DFT results

- RhPt3Sn2 [Pmc21]: r2SCAN meta-GGA plasma energy ħω_p 3.53 eV, RMS Fermi velocity 5.00 ×10⁵ m/s, ρλ 21.0 ×10⁻¹⁶ Ω m², lowest Drude plasma frequency 2.77 eV, maximum plasma frequency 3.89 eV, ρλ product along the best axis 16.6 ×10⁻¹⁶ Ω m²
- BaSrSF2 [P3m1]: r2SCAN+U ΔSCF, scaled to measurement estimated energy of the first Ce³⁺ 4f–5d absorption band 3.33 eV
- Ho-Co-Ga compound Ho8CoGa3 [P63mc]: r2SCAN meta-GGA Ho 5d projected DOS at the Fermi level (states/eV per Ho atom) 0.051, Co 3d projected DOS at the Fermi level (states/eV per Co atom) 0.045, Ga 4s projected DOS at the Fermi level (states/eV per Ga atom) 0.001, Ga 4p projected DOS at the Fermi level (states/eV per Ga atom) 0.023
- NaGa3Si [I4mm], no spin: r2SCAN meta-GGA cell volume per atom 19.5 A^3/atom
- silver copper selenide AgCuSe4 [P2/c]: r2SCAN meta-GGA imaginary part of the interband dielectric function at 0.5 eV 14, imaginary part of the interband dielectric function at 0.75 eV 34, imaginary part of the interband dielectric function at 1 eV 26, imaginary part of the interband dielectric function at 1.25 eV 17, imaginary part of the interband dielectric function at 1.5 eV 11, imaginary part of the interband dielectric function at 2 eV 8.1
- Pb6GeSi5 [P3m1]: SOGGA heat of formation 0.43 eV atom⁻¹
- SrRuO3 [I4/mcm], neutral Sr vacancy, Sr-rich: r2SCAN meta-GGA E_f 6.16 eV
- Ca4LuO(BO3)3 (lutetium calcium oxyborate) [Cm]: r2SCAN meta-GGA (remark: signs depend on the cell's orientation) frequency-doubling coefficient d12 1.77 pm/V, frequency-doubling coefficient d32 1.09 pm/V, frequency-doubling coefficient d11 -0.78 pm/V, frequency-doubling coefficient d13 -0.76 pm/V, frequency-doubling coefficient d31 -0.64 pm/V, frequency-doubling coefficient d33 -0.56 pm/V
- Zn(NO3)2·2H2O [P21/c]: r2SCAN+rVV10 electric field gradient (EFG) Vzz at zinc nuclei -6.09 ×10²¹ V/m², electric field gradient asymmetry η at the zinc nucleus 0.11, absolute value of the nuclear quadrupole coupling constant of zinc 18.0 MHz, position of the highest-frequency peak in the zinc NQR spectrum 5.38 MHz, electric field gradient (EFG) Vzz at nitrogen nuclei 0.94 ×10²¹ V/m², electric field gradient asymmetry η at the nitrogen nucleus 0.53
- silver magnesium aluminum sulfide AgMg2AlS4 [I-42m], 600 K: r2SCAN meta-GGA κ_lat 1.7 W/m-K, kL (no isotope scattering) 1.7 W/m-K, lattice contribution to the thermal conductivity with 100 nm grains 1.3 W/m-K, thermal diffusivity α (lattice only) 0.91 mm²/s, CV per unit volume 1.82 MJ/(m³ K), anharmonic phonon linewidth as a percentage of phonon frequency (weighted by heat capacity) 5.3
- Sc8Sb3PTe4 [R-3m]: r2SCAN meta-GGA mean atoms-in-molecules (AIM) basin volume for Sc 12.2 Å3, mean atoms-in-molecules (AIM) basin volume for Sb 37.6 Å3, mean atoms-in-molecules (AIM) basin volume for P 30.8 Å3, mean atoms-in-molecules (AIM) basin volume for Te 38.5 Å3
- Fm-3m Ag(100) on Pmn21 Te2SO7(010): r2SCAN+rVV10 shortest nearest-neighbour distance across the interface 2.52 Å, interface dipole -0.37 eV